Simulation summary

V8Re (space group I4/mmm, No. 139) by GGA-PBEsol => cell volume V 235.3 Å³, number of formula units Z 2